- CaAsPN4 (Cc): DFT-r2SCAN electron effective mass 0.61 electron masses
- diamond cubic Si (Fd-3m), C on Si's site next to a vacancy of Si: DFT-r2SCAN (remark: the host may rearrange around v_Si(-2)) binding energy (positive if they attract) (C_Si(0) + v_Si(-2) → C_Si–v_Si(-2)) 0.52 eV
- Li2Cr3PaN6 (C2/m): DFT-r2SCAN net spin moment (with spin-orbit coupling) 1.05 μB per formula unit
- Y2Rh3PtGe4 (P-4m2): DFT-r2SCAN states at the Fermi level 0.37 per eV per atom
- SrAgIn (Imm2): PET-OMAD-S (machine-learned potential) lowest optical phonon at the zone centre (negative if imaginary) 58.75 cm⁻¹
- MgZr2Ga2 (P4/mbm): DFT-r2SCAN colour CIELAB (L*) 78, colour CIELAB (a*) 4, colour CIELAB (b*) 5, colour CIELAB (C*) 6
- Cr2NiIr (P4/mmm): DFT-r2SCAN mean Bader basin volume (Cr) 10.0 Å³, mean Bader basin volume (Ni) 11.8 Å³, mean Bader basin volume (Ir) 18.5 Å³
- Sc3Zn8 (Immm): DFT-r2SCAN wavelength (dip in reflectance) 500 nm, reflectance (dip in reflectance) 44 %